DFT results

| Formula | measured | Method | Remark | Result |
|---|---|---|---|---|
| Ge(111) with a GeO₂ overlayer | the interface of Ge with GeO2: valence band offset 3.8 eV (Ge's edge is the higher) | r²SCAN with dielectric-dependent hybrid r²SCAN band edges | a learned potential made the glass; this method missed its lab check | hole barrier 4.94 eV; photoemission threshold 2.36 eV |
| 4H-SiC with an a-Hf₀.₈Sr₀.₂O₁.₈ overlayer | - | r²SCAN with hybrid band edges | a learned potential made the glass | hole barrier 2.313 eV |
| a-ZrO₂ with a crystalline Zr₃HfN₄ overlayer, interfacial oxygen 2 nm⁻² | - | r²SCAN with HSE06 band edges | a learned potential made the glass; doubtful | hole barrier 4.086 eV |
| a-Al₂O₃ with an Ag₃Ni overlayer | - | r²SCAN with HSE06 band edges | a learned potential made the glass; doubtful | hole barrier 4.20 eV |